First-principles data

With HSE06 hybrid DFT, we obtain for AlInGa2N3As (#8) an average N-site bond length (4 nearest neighbors) of 2.041 Å.